First-principles data

Ga2Zn6Ag (space group Immm) by DFT (r2SCAN) → resistivity times mean free path along worst axis 16.4 ×10⁻¹⁶ Ω m²